Computed values

- Cd2Nb2O7 [Fd-3m]: r²SCAN unit-cell volume (Z = 8) 1121 Å³
- YSc3O6 [Pmn21]: GGA-PBEsol unit-cell volume (20 atoms) 216.4 Å³
- Pb2HfRuO6 [I4mm]: GGA-PBEsol unit-cell volume (Z = 2) 261.1 Å³, volume per atom 13.05 Å³
- Cs3 Li1 Pb4 [P-4m2, tetragonal]: r²SCAN unit-cell volume 379.6 Å³, number of formula units Z 1, volume per atom 47.45 Å³